Simulation summary

crystal  symmetry  theory  remark  formation enthalpy [eV atom⁻¹]
In₃Al₂PAs₄  R3m  WC  doubtful: it includes the strain energy of another functional's geometry  -0.29
cubic antiperovskite Ni₃CuN  -  r²SCAN  -  -0.02
SrYGe₃  Cmcm  r²SCAN  -  -0.69
K₂Sb₂TeSe₃  P1  r2SCAN+rVV10  -  -0.74